Simulation summary

Compound	Space group	Case	Theory	Result
BaSi2O2N2	Pbcn	(110) surface, ending in SiN over O	r²SCAN	vertical relaxation of surface nitrogen (negative towards the centre of the slab) -0.01 Å; vertical relaxation of surface silicon (negative towards the centre of the slab) -0.25 Å
ordered Sc₀.₅Al₀.₅N	R-3m	at p = 2.5 GPa	PBEsol	min. optical phonon freq. at Γ (imag. as negative) 223.1 1/cm; lattice thermal conductivity at 300 K, averaged over x, y and z 30.60 W m⁻¹ K⁻¹; lattice thermal conductivity perpendicular to the c axis at 300 K 30.78 W m⁻¹ K⁻¹; c-axis phonon thermal conductivity κph at T = 300 K 30.25 W m⁻¹ K⁻¹; average κL at 300 K (isotopically pure) 30.61 W m⁻¹ K⁻¹